r2SCAN+rVV10 gives Mg₁₁HgAs₈ (No. 5) a total magnetic moment per formula unit of 0.00 μB.
DFT (r2SCAN) predicts that GeBr2 (P-3m1) has a total magnetization of 0.00 μB per formula unit.